DFT results

Crystal	Space group	System	Method	Remark	Result
D019 yttrium trialuminide	-	(10-11)-oriented surface, top layer 2 Al, then Y	r2SCAN	-	surface energy σ 1.38 J/m²
Cu2CdHfSe2Te2	Fmm2	+1% biaxial strain in the (001) plane, other dimensions held	PBEsol	-	lowest ω_opt(Γ) (< 0 if imaginary) 38.49 cm⁻¹
rhombohedral barium titanate	-	cobalt substituting for barium, in the growth limit that most favours this defect	r²SCAN with HSE06 band edges	-	formation energy (charge -1, Fermi level at VBM) 4.90 eV
melt-quenched amorphous aluminum-hafnium-oxygen (25 at.% Al, 12.5 at.% Hf and 62.5 at.% O)	-	selenium substituting for oxygen	HSE06	this method failed its lab check; a learned potential made the glass; the carrier often lies away from the defect	site-to-site standard deviation of the ε(0/-1) transition level relative to the valence band maximum 0.34 eV
Ti2Cu2GeSiAs2	P-4m2	-	r2SCAN	-	density of electronic states at ε_F 0.22 per eV per atom
Fe2CoAl2B2	Cmmm	-	r2SCAN	-	principal component of the electric field gradient at the aluminum site -0.27 ×10²¹ V/m²; EFG asymmetry parameter η at the Al site 0.18; modulus of the aluminum nuclear quadrupole coupling e²Qq/h 0.951 MHz; position of the highest-frequency peak in the aluminum NQR spectrum 0.284 MHz; principal component of the electric field gradient at the boron site -0.37 ×10²¹ V/m²; EFG asymmetry parameter η at the B site 0.49
BaP2S6	C2/c	-	r²SCAN+rVV10 shifted to the HSE06 gap	-	long-wavelength index of refraction 2.28; high-frequency relative permittivity 5.21; refractive index n (λ = 589 nm) 2.40; long-wavelength refractive-index anisotropy 0.027; 589 nm birefringence 0.029; Abbe coefficient 14
Rb2ZnSnTe4	I-42m	uniaxial [001] strain of -1.5%	HSE06	-	mean ε_trans 0.253 %
CuFe2O2(PO4)2	P21/c	-	r²SCAN+U	-	mean Bader basin volume V_Bader of Cu 9.1 Å³; mean Bader basin volume V_Bader of Fe 7.4 Å³; mean Bader basin volume V_Bader of P 2.8 Å³; mean Bader basin volume V_Bader of O 14.0 Å³
K2Li2NpO4	C2/m	-	r2SCAN	-	electron mass parallel to the b-axis 4.0 mₑ; effective mass m_n* for electrons 18° away from the c axis 13 mₑ; electron effective mass m* along a direction tilted 18° from the reciprocal axis a* 29 mₑ
Fr2SCl6	Fm-3m	-	r²SCAN+rVV10	-	formation energy relative to the convex hull 0.0 meV/atom; crystallographic density D_x 4.20 g/cc; ΔH_f (incl. SOC) -1.278 eV per atom
rhombohedral graphite (C)	R-3m	-	r²SCAN+rVV10	-	CIELAB lightness 56; CIE a* 1; b* value 1; CIE 1976 a,b chroma 1